First-principles data

Q: What does DFT (r2SCAN) give for Fe₄NiPt₄ [I4/mmm]?
A: The unit cell volume (18 atoms) is 245.2 Å³.

Q: What does DFT (r2SCAN) give for Cr₂Pt₂Rh [I4/mmm]?
A: The volume of the conventional unit cell is 141.6 Å³, the number of atoms in the cell is 10 and the volume per atom is 14.16 Å³.

Task: estimate the PBE+D3 result for InLuO₃ [C2/m].
Answer: unit-cell volume 281.0 Å³ and number of atoms in the cell 20

Task: estimate the DFT (r2SCAN) result for Ge₂InNd₂ [P4/mbm].
Answer: cell volume V 247.6 Å³ and number of atoms in the cell 10

Task: estimate the DFT (r2SCAN) result for Ni3In4 [C2/m].
Answer: unit cell volume (Z = 2) 250.3 Å³

Task: estimate the r2SCAN+rVV10 result for BrCa₂ClF₂ [P4mm].
Answer: cell volume V (6 atoms) 109.3 Å³ and volume per atom 18.21 Å³

Q: What does DFT (r2SCAN) give for TaAsP [C2/m]?
A: The unit-cell volume (Z = 4) is 202.8 Å³.

Q: What does DFT (PBE) give for C₂NbTa [P3̄m1]?
A: The volume of the conventional unit cell (4 atoms) is 47.44 Å³.